At the r²SCAN level, ZrNbB4 (Immm) shows a mean Bader basin volume (Zr) of 11.2 Å³, a mean Bader basin volume (Nb) of 12.1 Å³ and a mean Bader basin volume (B) of 8.8 Å³.
At the r²SCAN level, perovskite-type CeRh3B shows a density of 10.24 g/cm³, an energy above competing phases of -1 meV/atom and a cohesive energy of 6.09 eV/atom.
At the r²SCAN level, Ta4W (I4/m) shows a states at Fermi level with spin-orbit coupling of 1.04 per eV per atom and a cohesive energy with spin-orbit coupling of 7.58 eV/atom.
According to r2SCAN+rVV10 shifted to the HSE06 gap, PuSnBr5 (P2_1/m) has a refractive index at 589 nm (at 34° from a) of 2.06, a refractive index at 589 nm (at 34° from c) of 2.14 and a refractive index at 589 nm (along b) of 2.17.
According to HSE, Na2PuO2Cl4 (C2/m) has a calculated band gap of 2.83 eV.
At the r²SCAN level, Ba2Au4ZnGaIn2 (C222) shows a lowest optical phonon at the zone centre (negative if imaginary) of 21.79 cm⁻¹.
At the r²SCAN level, Zr3Ni2 (Immm) shows a permittivity at 633 nm (ε1) of -4.1 and a permittivity at 633 nm (ε2) of 25.
At the r²SCAN level, Y2MgZn16 (R3m) shows a nearest neighbours (Zn–Zn) of 2.53 Å, a nearest neighbours (Mg–Zn) of 2.66 Å and a nearest neighbours (Y–Zn) of 2.98 Å.
At the r²SCAN level, Rb2CdP2O6 (R-3m) shows a hole mass (in the ab plane) of 2.0 m_e and a hole mass (along c) of 0.78 m_e.
At the r2SCAN+U level, Li4Mn3FeO8 (R-3m) shows an electron density of states mass of 6.8 m_e, an effective density of conduction states at 300 K of 4.4e+20 per cm³, a distance to the next conduction band of its spin of 0.12 eV, a distance to the conduction bottom of the other spin of 1.49 eV, a hole mass of 1.8 m_e and a hole density of states mass of 1.1 m_e.
According to r²SCAN, VMo2 (I4/mmm) has an elastic constant (C11) of 452 GPa, an elastic constant (C12) of 144 GPa, an elastic constant (C13) of 151 GPa, an elastic constant (C33) of 449 GPa, an elastic constant (C44) of 78.3 GPa and an elastic constant (C66) of 81.0 GPa.
According to r²SCAN, Ti2Fe3Ga (P6_3/mmc) has a bulk modulus of 141 GPa.